With HSE06 + spin-orbit coupling, we obtain for holes in Y3Rh9Sn3Si2 (P-62m) a maximum S²σ/τ at room temperature of 0.056 ×10¹⁰ W/(m K² s), a maximum S²σ/τ at 600 K of 0.38 ×10¹⁰ W/(m K² s) and a maximum S²σ/τ at 900 K of 0.57 ×10¹⁰ W/(m K² s).